Computed values

Na4CaUO6 (space group Fdd2) by DFT (r2SCAN) => total magnetic moment 0.00 μB/formula unit
BaBiMnFeO5 (space group P4/nmm) by DFT (r2SCAN) => total magnetic moment 0.00 μB/formula unit